First-principles data

r²SCAN+rVV10 gives La4Bi2SbN2 (C2/m, #12) an orbital-resolved DOS at EF for La 5d (eV⁻¹ per La atom) of 0.081, an orbital-resolved DOS at EF for La 4f (eV⁻¹ per La atom) of 0.018, an orbital-resolved DOS at EF for Bi 6s (eV⁻¹ per Bi atom) of 0.005, an orbital-resolved DOS at EF for Bi 6p (eV⁻¹ per Bi atom) of 0.34, an orbital-resolved DOS at EF for Sb 5s (eV⁻¹ per Sb atom) of 0.005 and an orbital-resolved DOS at EF for Sb 5p (eV⁻¹ per Sb atom) of 0.090.
r²SCAN predicts that BaCoGa6 (P4/mmm, #123) has an orbital-resolved DOS at EF for Ba 5d (eV⁻¹ per Ba atom) of 0.32, an orbital-resolved DOS at EF for Co 3d (eV⁻¹ per Co atom) of 0.59, an orbital-resolved DOS at EF for Ga 4s (eV⁻¹ per Ga atom) of 0.033 and an orbital-resolved DOS at EF for Ga 4p (eV⁻¹ per Ga atom) of 0.22.
r²SCAN predicts that VRh8Pt2 (P-1) has an orbital-resolved DOS at EF for V 3d (eV⁻¹ per V atom) of 1.21, an orbital-resolved DOS at EF for Rh 4d (eV⁻¹ per Rh atom) of 1.28 and an orbital-resolved DOS at EF for Pt 5d (eV⁻¹ per Pt atom) of 0.80.
r²SCAN predicts that Hf4Ni15Ga (P4/mmm) has an orbital-resolved DOS at EF for Hf 5d (eV⁻¹ per Hf atom) of 0.062, an orbital-resolved DOS at EF for Ni 3d (eV⁻¹ per Ni atom) of 0.27, an orbital-resolved DOS at EF for Ga 4s (eV⁻¹ per Ga atom) of 0.014 and an orbital-resolved DOS at EF for Ga 4p (eV⁻¹ per Ga atom) of 0.073.
r²SCAN gives TiV5Au2 (P-4m2, #115) an orbital-resolved DOS at EF for Ti 3d (eV⁻¹ per Ti atom) of 0.55, an orbital-resolved DOS at EF for V 3d (eV⁻¹ per V atom) of 1.15 and an orbital-resolved DOS at EF for Au 5d (eV⁻¹ per Au atom) of 0.15.
r²SCAN+U+rVV10 gives Cr(SO4)2Br (C2/m, #12) an orbital-resolved DOS at EF for Cr 3d (eV⁻¹ per Cr atom) of 0.66, an orbital-resolved DOS at EF for S 3p (eV⁻¹ per S atom) of 0.005, an orbital-resolved DOS at EF for Br 4p (eV⁻¹ per Br atom) of 1.37 and an orbital-resolved DOS at EF for O 2p (eV⁻¹ per O atom) of 0.13.
r²SCAN gives Ti3GaC2 (P63/mmc) an orbital-resolved DOS at EF for Ti 3d (eV⁻¹ per Ti atom) of 0.46, an orbital-resolved DOS at EF for Ga 4s (eV⁻¹ per Ga atom) of 0.025, an orbital-resolved DOS at EF for Ga 4p (eV⁻¹ per Ga atom) of 0.16 and an orbital-resolved DOS at EF for C 2p (eV⁻¹ per C atom) of 0.034.
r²SCAN predicts that La2RuZnC (P4/mmm, #123) has an orbital-resolved DOS at EF for La 5d (eV⁻¹ per La atom) of 0.55, an orbital-resolved DOS at EF for La 4f (eV⁻¹ per La atom) of 0.062, an orbital-resolved DOS at EF for Ru 4d (eV⁻¹ per Ru atom) of 0.41, an orbital-resolved DOS at EF for Zn 3d (eV⁻¹ per Zn atom) of 0.007 and an orbital-resolved DOS at EF for C 2p (eV⁻¹ per C atom) of 0.079.
r²SCAN predicts that CaNi4As3 (P4/mmm) has an orbital-resolved DOS at EF for Ca 3d (eV⁻¹ per Ca atom) of 0.36, an orbital-resolved DOS at EF for Ni 3d (eV⁻¹ per Ni atom) of 0.88, an orbital-resolved DOS at EF for As 4s (eV⁻¹ per As atom) of 0.044 and an orbital-resolved DOS at EF for As 4p (eV⁻¹ per As atom) of 0.44.
r²SCAN predicts that HfNi2Zn3 (P6/mmm) has an orbital-resolved DOS at EF for Hf 5d (eV⁻¹ per Hf atom) of 1.51, an orbital-resolved DOS at EF for Ni 3d (eV⁻¹ per Ni atom) of 0.59 and an orbital-resolved DOS at EF for Zn 3d (eV⁻¹ per Zn atom) of 0.020.
r²SCAN+rVV10 gives Ca4Ru (Ibam, #72) an orbital-resolved DOS at EF for Ca 3d (eV⁻¹ per Ca atom) of 0.50 and an orbital-resolved DOS at EF for Ru 4d (eV⁻¹ per Ru atom) of 0.66.
r²SCAN predicts that SrCa2Ag2Sn2 (R-3m, #166) has an orbital-resolved DOS at EF for Sr 4d (eV⁻¹ per Sr atom) of 0.12, an orbital-resolved DOS at EF for Ca 3d (eV⁻¹ per Ca atom) of 0.18, an orbital-resolved DOS at EF for Ag 4d (eV⁻¹ per Ag atom) of 0.016, an orbital-resolved DOS at EF for Sn 5s (eV⁻¹ per Sn atom) of 0.001 and an orbital-resolved DOS at EF for Sn 5p (eV⁻¹ per Sn atom) of 0.10.